Simulation summary

ZrMn2CaO6 (R3) by r2SCAN+U shifted to the HSE06 gap => refractive index at 589 nm (across c) 2.69, refractive index at 589 nm (along c) 3.63
ZnNdAsO (P4/nmm), 600 K by r2SCAN => lattice thermal conductivity within one 100 nm grain (a) 3.2 W/(m K), lattice thermal conductivity within one 100 nm grain (b) 3.2 W/(m K), lattice thermal conductivity within one 100 nm grain (c) 0.93 W/(m K)
RuGdSi (P4/nmm) by r2SCAN => nearest neighbours (Ru–Si) 2.41 Å, nearest neighbours (Gd–Ru) 3.01 Å
cubic Mn3B7O13Cl boracite by r2SCAN+U (remark: has imaginary modes; without LO-TO splitting) => top optical phonon 1243 cm⁻¹
GaIn2BiSe6 (C2/c) by HSE06 => calculated band gap 1.84 eV
SnAu3Ca2 (Fmmm) by r2SCAN => daylight through a 10 nm film 47 %, width of hyperbolic range 0.00 eV, mean interband ε2 from 800 to 2500 nm 34
GaCuLi2F6 (C2/m) by PBEsol+D3(BJ) => mean electron mass 0.85 electron masses
SiC (110) (F-43m) deposited on CaCN2 (01-12) by r2SCAN+rVV10 => work of separation 1.17 J/m², shortest distance across 1.87 Å, interface dipole 2.58 eV
Ba2Al3GaO8 (P1) by r2SCAN => mean electronic relative permittivity 2.944, long-wavelength refractive index (mean over directions) 1.716
GaWIr2 (P4/mmm) by r2SCAN => energy of formation -0.40 eV per atom
Al3CrHf3Ge2 (P31m), neutral hafnium self-interstitial (Hf(i)), relative to the pure elements, supercell of 27 atoms by MACE-MPA-0 (machine-learned potential) => defect formation energy 3.49 eV
Ca3Al2Ge3O12 (C2) by G₀W₀@r2SCAN (with r2SCAN's spin-orbit coupling added) => calculated least direct gap by G0W0 with spin-orbit coupling 6.36 eV, calculated excess of the least direct gap over the band gap by G0W0 with spin-orbit coupling 0.15 eV
CuAl2 (110) deposited on cubic ZrO2 (111) by r2SCAN+rVV10 (remark: this method failed a lab check: work of separation) => work of separation 0.911 J/m²
ordered In0.25Ga0.25Al0.5N (R-3m) by PET-OMAD-S (machine-learned potential) => volume 9.6 Å³ per atom
CrF6 (R-3) by r2SCAN+rVV10 shifted to the HSE06 gap => refractive index at long wavelengths 2.08, electronic permittivity 4.31, refractive index at 589 nm 2.24, birefringence at long wavelengths 0.007, birefringence at 589 nm 0.010, Abbe number 8.2
InRuZr6 (R-3) by r2SCAN => field gradient Vzz (Zr) 7.20 ×10²¹ V/m², field gradient's asymmetry (Zr) 0.85, quadrupole coupling size (Zr) 30.7 MHz, highest NQR line (Zr) 8.31 MHz, field gradient Vzz (Ru) -0.72 ×10²¹ V/m², field gradient's asymmetry (Ru) 0.00
La2SbN (P4/nmm) by r2SCAN+rVV10 => resistivity times mean free path along worst axis 583 ×10⁻¹⁶ Ω m²
ZrAu2Pt2O5 (Pmn2_1) by r2SCAN => density 11.98 g/cm³, energy above competing phases 104 meV/atom, cohesive energy 5.12 eV/atom, states at Fermi level 0.21 per eV per atom
MgCsH3 (Pmmn) by r2SCAN + spin-orbit coupling => valence spin splitting 0.00 meV, valence spin splitting coefficient α 0.00 eV Å, conduction spin splitting 0.00 meV, conduction spin splitting coefficient α 0.00 eV Å
Si (C2/m) by GFN1-xTB (tight binding) => lowest optical phonon at the zone centre (negative if imaginary) 88.72 cm⁻¹
Ni2As (111) surface (Fm-3m), 12.5 Å thick film by HSE06 => calculated band gap 0.00 eV
GaFeNiO4 (Imma), 300 K by r2SCAN+U => lattice thermal conductivity 28 W/(m K), isotopically pure lattice thermal conductivity 28 W/(m K), lattice thermal conductivity in 100 nm grains 11 W/(m K), lattice thermal diffusivity 9.1 mm²/s, isochoric heat capacity 3.06 MJ/(m³ K), heat capacity weighted anharmonic linewidth percent of frequency 1.2
AuLiS2 (C2/m) by LDA (remark: doubtful: the gap is so narrow that the bands may be crossed or inverted) => calculated smallest direct gap 0.780 eV
Al8NiSc2 (P4/mmm) by MACE-MPA-0 (machine-learned potential) => elastic constant C44 73.80 GPa, Poisson's ratio (Hill average) 0.231, longitudinal speed of sound in a polycrystal 7.605 km/s, transverse speed of sound in a polycrystal 4.498 km/s, elastic Debye temperature 581.9 K